DFT results

crystal; space group; system; method; remark; result
monoclinic Fe2Pt3Ni; No. 12; -; DFT-PBEsol; -; "density of states within about 0.2 eV of the Fermi level 0.927 states/eV per atom; spin polarisation near the Fermi level -48.43 %; largest spin moment on one atom 3.018 μB"
AuIn3Ga3Ge2; P-62m; -; DFT-r2SCAN; -; theoretical band gap 0.00 eV
orthorhombic HfGeTe4; No. 36; at 600 kelvin; r2SCAN+rVV10; -; "frequency below which heat is carried (50%) 31 cm-1; frequency below which heat is carried (90%) 72 cm-1"
gallium phosphide (100) on a zinc phosphide (001) substrate; -; -; r2SCAN+rVV10; -; "work of separation 1.48 J/m²; shortest distance across 2.22 Å; interface dipole 1.28 eV"
rhombohedral lanthanum aluminum oxide; No. 167; oxygen vacancy; r2SCAN with HSE06 band edges; further charges may be stable; emission width at 300 K (hole capture at charge +1) 0.68 eV
orthorhombic GdLuO3; No. 62; -; DFT-r2SCAN; -; bulk modulus 160 GPa
RbHg2InSe4; I222; -; DFT-PBEsol; -; "shear modulus (Hill average) 9.32 GPa; Young's modulus (Hill average) 23.81 GPa; Poisson's ratio (Hill average) 0.278; longitudinal speed of sound in a polycrystal 2.227 km/s; transverse speed of sound in a polycrystal 1.235 km/s"
cubic Na6CdI8; No. 225; -; r2SCAN+rVV10; -; "electron density of states mass 0.44 m_e; effective density of conduction states at 300 K 7.4e+18 per cm³; distance to the next conduction band 1.71 eV; hole mass 3.6 m_e; hole density of states mass 10 m_e; effective density of valence states at 300 K 7.9e+20 per cm³"